Simulation summary

## MgSO4 (anhydrous magnesium sulfate) (space group I-4, tetragonal)
r²SCAN results
volume of the conventional unit cell (12 atoms): 204.4 Å³

## L12 Cu3Au (space group Pm-3m, cubic)
revTPSS results
unit cell volume: 51.00 Å³
number of atoms in the cell: 4
volume per atom: 12.75 Å³

## Sn3S3Se2Te (space group P3m1, trigonal)
r2SCAN+D3(BJ) results
volume of the conventional unit cell: 229.7 Å³
number of atoms in the cell: 9

## AlAsO4 (space group I-4)
PBE results
unit cell volume: 199.4 Å³
number of formula units Z: 2

## Zr3Ni7P4 (space group C2/m)
r²SCAN results
cell volume V: 358.1 Å³
number of atoms in the cell: 28

## Ba3LiMg4 (space group P4/mmm, tetragonal)
PET-MAD-S 1.6 (machine-learned potential) results
unit cell volume (8 atoms): 290.5 Å³

## NaV2O4 (space group C2/c, monoclinic)
PBE results
unit-cell volume (28 atoms): 331.8 Å³

## TaAu4 (space group I4/mmm, tetragonal)
EAM (force field) results
remark: doubtful: it relaxed to a cell whose proportions differ from the given one's by over 8%
unit cell volume (10 atoms): 174.0 Å³

## ScTi2Mn (space group P4/nmm)
r²SCAN results
cell volume (8 atoms): 149.0 Å³
volume per atom: 18.62 Å³

## La5Ni2Ga (space group I4/mcm, tetragonal)
r²SCAN results
unit cell volume: 859.2 Å³
number of atoms in the cell: 32

## Mg4ZrSiO8 (space group C2/m)
MACE-MPA-0 (machine-learned potential) results
unit-cell volume: 312.0 Å³
number of atoms in the cell: 28
volume per atom: 11.14 Å³

## Cu2GaInO4 (space group P-3m1, trigonal)
SevenNet-l3i5 (machine-learned potential) results
volume of the conventional unit cell: 101.9 Å³
number of formula units Z: 1

## PbSiF6 (lead fluosilicate) (space group R-3, rhombohedral)
PBEsol results
unit cell volume (hexagonal axes): 319.2 Å³
number of atoms in the cell: 24

## Mg4Te3S (space group Cm, monoclinic)
LAK results
volume of the unit cell: 500.4 Å³
number of formula units Z: 2

## Cr3SiP (space group Pnma, orthorhombic)
PBE results
cell volume V (20 atoms): 244.8 Å³

## BaSrTl4S4 (space group P2/m, monoclinic)
BEEF-vdW results
volume of the unit cell: 336.3 Å³
number of formula units Z: 1

## wolframite-type magnesium molybdate (space group P2/c, monoclinic)
PBEsol results
unit cell volume (Z = 2): 130.1 Å³
volume per atom: 10.84 Å³

## Sc2N (space group I41/amd, tetragonal)
HSE06 results
conventional cell volume (Z = 4): 190.8 Å³

## Ba3MgSb2O9 (space group P63/mmc)
r2SCAN+D4 results
unit cell volume: 426.3 Å³
number of atoms in the cell: 30
volume per atom: 14.21 Å³

## MnPt2Sn (space group Fm-3m)
PET-OMat-S (machine-learned potential) results
conventional cell volume: 268.0 Å³
number of atoms in the cell: 16

## SrSnPb2 (space group P4/mmm, tetragonal)
PBEsol results
cell volume (4 atoms): 117.1 Å³

## Mg3HgS2Se2 (space group Cm)
PET-OMat-S (machine-learned potential) results
volume of the unit cell (16 atoms): 413.2 Å³
volume per atom: 25.83 Å³

## BaW2O6 (space group Cmcm, orthorhombic)
r²SCAN results
cell volume V (36 atoms): 505.8 Å³
volume per atom: 14.05 Å³

## Be4La2YScO10 (space group P1, triclinic)
PET-OMat-S (machine-learned potential) results
unit cell volume: 201.7 Å³
number of atoms in the cell: 18